Calculated properties

DFT-LDA predicts that triclinic C6H6N4O2 in P-1 ((001)-plane biaxial strain: -3%) has a calculated min. direct gap of 2.312 eV.

r2SCAN+rVV10 predicts that tetragonal SnBa5I4 in I4/m has a mean Bader basin volume V_Bader of Ba of 31.9 Å3, a mean Bader basin volume V_Bader of Sn of 63.6 Å3 and a mean Bader basin volume V_Bader of I of 52.3 Å3.

r2SCAN+U gives triclinic Pu2Ba5O12 in P-1 a distance to the convex hull of 87 meV/atom and a crystal density of 6.24 g/cm3.

r2SCAN with HSE06 band edges predicts that substitutional tin on the arsenic site in triclinic PtSi3As2 in P1 (1a (0.44, 0.69, 0.31), allowed μ_i giving the lowest defect ΔH_f) has a formation energy with the Fermi level at midgap of 1.15 eV.